DFT results

Within r2SCAN with HSE06's opening, amorphous SiO2/largely crystalline HfO2 with an oxide layer of 75% W and 25% Sr (remark: a learned potential made the glass) is found to have a theoretical slab band gap of 3.793 eV.